formula  space group  theory  result
NbP  I41md  PBE  volume of the unit cell (Z = 4) 127.8 Å³
TiAs$_2$S$_2$  R$\bar{3}$m, #166  PBE+D3  volume of the conventional unit cell (hexagonal axes, Z = 3) 289.5 Å³
PtAlO$_4$  I4$_1$md, #109  r2SCAN  cell volume V 236.9 Å³; number of formula units Z 4
zircon-type samarium chromate(V)  -  PBEsol  volume of the unit cell (Z = 4) 333.2 Å³
K$_5$PdAgO$_2$  P4/mmm, #123  HSE06  cell volume (9 atoms) 266.0 Å³
Sr$_8$Hg$_7$ZnS$_{16}$  P$\bar{1}$, #2  HSEsol  volume of the unit cell 949.8 Å³; number of formula units Z 1
CaLa$_3$Pt$_2$Si$_2$  Pm, #6  PBEsol  volume of the conventional unit cell (Z = 1) 196.7 Å³
Pb$_2$Ag$_2$CTe  P$\bar{6}$m2, #187  PET-OMat-S (machine-learned potential)  cell volume V 149.1 Å³; number of atoms in the cell 6